DFT results

SrIn in Pm$\bar{3}$m was studied in r2SCAN, where its K$_0$ equals 31 GPa.